{"formula": "CuFeO3", "sg": "R-3", "case": "start: r²SCAN", "xc": "spin-polarised G0W0 from r²SCAN (with PBEsol+U's spin-orbit coupling added)", "energy separation between spin-up and spin-down conduction band minima from single-shot GW on r2SCAN with SOC [eV]": 0.68, "energy of the lowest unoccupied d level above the conduction band minimum (G0W0 on r2SCAN, with SOC) [eV]": 0.00}